Simulation summary

At the r2SCAN+U level, NaVSi2O6 (C2/c) (at a temperature of 600 K) shows a phonon thermal conductivity of 4.4 W/mK, a lattice contribution to thermal conductivity in the isotopically pure limit of 4.4 W/mK, a lattice thermal conductivity at a grain size of 100 nm of 3.7 W/mK, a lattice contribution to the thermal diffusivity of 1.3 mm²/s, a CV per unit volume of 3.39 MJ/(m³ K) and a heat-capacity-weighted anharmonic linewidth-to-frequency ratio in percent of 3.1.

At the DFT (r2SCAN) level, YCu3S3 (P-31m) (at a temperature of 300 K) shows a κL along a of 1.4 W/mK, a LTC along the b-axis of 1.4 W/mK and a lattice thermal conductivity along the c axis of 1.3 W/mK.

At the r2SCAN+rVV10 level, BaTb2S4 (Pnma) (at a temperature of 600 K) shows a phonon thermal conductivity of 1.8 W/mK, a lattice contribution to thermal conductivity in the isotopically pure limit of 1.8 W/mK, a lattice thermal conductivity at a grain size of 100 nm of 1.4 W/mK, a lattice contribution to the thermal diffusivity of 1.1 mm²/s, a CV per unit volume of 1.59 MJ/(m³ K) and a heat-capacity-weighted anharmonic linewidth-to-frequency ratio in percent of 3.9.

According to r2SCAN+rVV10, Ba3LaInS6 (R-3c) (at a temperature of 300 K) has a κL along a of 1.6 W/mK, a LTC along the b-axis of 1.6 W/mK and a lattice thermal conductivity along the c axis of 2.4 W/mK.

According to DFT (r2SCAN), Ca2NI (P63/mmc) (at a temperature of 300 K) has a κL along a of 4.7 W/mK, a LTC along the b-axis of 4.7 W/mK and a lattice thermal conductivity along the c axis of 3.1 W/mK.

At the DFT (r2SCAN) level, BeZnSn2As4 (I-42m) (at 300 K) shows a phonon thermal conductivity of 20 W/mK, a lattice contribution to thermal conductivity in the isotopically pure limit of 21 W/mK, a lattice thermal conductivity at a grain size of 100 nm of 7.6 W/mK, a lattice contribution to the thermal diffusivity of 13 mm²/s, a CV per unit volume of 1.59 MJ/(m³ K) and a heat-capacity-weighted anharmonic linewidth-to-frequency ratio in percent of 0.51.

At the r2SCAN+U level, Ni3Mo2O8(TeO3) (C2/m) (at a temperature of 600 K) shows a phonon thermal conductivity of 2.5 W/mK, a lattice contribution to thermal conductivity in the isotopically pure limit of 2.5 W/mK, a lattice thermal conductivity at a grain size of 100 nm of 2.1 W/mK, a lattice contribution to the thermal diffusivity of 0.80 mm²/s, a CV per unit volume of 3.13 MJ/(m³ K) and a heat-capacity-weighted anharmonic linewidth-to-frequency ratio in percent of 3.8.

According to r2SCAN+rVV10, RbFeS2 (C2/c) (at 600 K) has a κL along a of 0.75 W/mK, a LTC along the b-axis of 0.44 W/mK and a lattice thermal conductivity along the c axis of 2.0 W/mK.

At the DFT (r2SCAN) level, Mn2CoSn (Imm2) (at a temperature of 300 K) (remark: metallic, and in good metals electrons carry most of the heat; the lattice part leaves out scattering by electrons, so may be too high) shows a κL along a of 4.1 W/mK, a LTC along the b-axis of 4.4 W/mK and a lattice thermal conductivity along the c axis of 3.4 W/mK.

According to r2SCAN+rVV10, α-molybdenum ditelluride (at a temperature of 600 K) has a κL along a of 13 W/mK, a LTC along the b-axis of 13 W/mK and a lattice thermal conductivity along the c axis of 1.2 W/mK.

According to r2SCAN+rVV10, BaZnCl4 (Pbcn) (at a temperature of 300 K) has a phonon thermal conductivity of 0.68 W/mK, a lattice contribution to thermal conductivity in the isotopically pure limit of 0.68 W/mK, a lattice thermal conductivity at a grain size of 100 nm of 0.60 W/mK, a lattice contribution to the thermal diffusivity of 0.48 mm²/s, a CV per unit volume of 1.41 MJ/(m³ K) and a heat-capacity-weighted anharmonic linewidth-to-frequency ratio in percent of 5.1.

At the DFT (r2SCAN) level, sodium orthoplumbate (Na4PbO4) (P-1) (at a temperature of 300 K) shows a κL along a of 2.4 W/mK, a LTC along the b-axis of 2.5 W/mK and a lattice thermal conductivity along the c axis of 2.2 W/mK.